DFT results

With MACE-MPA-0 (machine-learned potential), we obtain for AlCu [P-6m2, hexagonal] a conventional cell volume (2 atoms) of 26.99 Å³ and a volume per atom of 13.50 Å³.
Calculations on Mg3La [Fm-3m, cubic] with PBE yield a conventional cell volume (Z = 4) of 423.0 Å³ and a volume per atom of 26.44 Å³.